Calculated properties

CrB-type GaNd by r2SCAN meta-GGA → absorption of a small sphere in water (400 to 700 nm) 17 μm²/μm³, absorption of a small sphere in water (700 to 1350 nm) 7.3 μm²/μm³
Ga2In3P2Sb3 [C2] by r²SCAN+D3(BJ) (remark: without LO-TO splitting) → highest zone-center phonon frequency 339 cm⁻¹
hexagonal BN, interstitial Br diffusion, charge state +1 by RPA+ on r²SCAN's orbitals (remark: this method missed its lab check) → migration barrier (within the (0 0 1) plane) 0.21 eV
In7TlSb24S48 [Cm] by HSE06+D3 → volume 24 Å³ per atom
amorphous (Al2O3)0.288(Nb2O5)0.227(MgO)0.273(HfO2)0.212 by r²SCAN+rVV10 (remark: a learned potential made the glass) → density 4.687 g/cm³, Young's modulus 115.215 GPa, mean coordination of the cations 5.184, mean bond length 1.942 Å, formation energy -3.123 eV/atom
PbSr4S5 [I4/m] by MACE-MPA-0 (machine-learned potential) → lowest optical phonon at the zone centre (negative if imaginary) 29.73 cm⁻¹
SrTe2 [Pa-3] by HSE06 hybrid DFT → calculated least direct gap 2.55 eV, calculated band gap with spin-orbit coupling 2.37 eV
(100) Ga8Ir4Sc3 surface [Fm-3m] by r2SCAN meta-GGA → surface energy 1.6 J/m²
rhombohedral CuInO2(01-12) grown on hexagonal GdInO3(10-10) by r²SCAN+rVV10 → work of separation 1.23 J/m², shortest distance across 2.09 Å, interface dipole 1.11 eV
CuFrO2 [Cmcm] by DFT (PBEsol) (remark: doubtful) → hole mass (harmonic mean over directions) 2.949 m_e
RhNiLa2 [Amm2] by r2SCAN meta-GGA → volume 23 Å³ per atom
(100) Sc5CO5 surface [C2/m], 4.7 Å thick film by MACE-MPA-0 (machine-learned potential) → surface energy 2.4 J/m²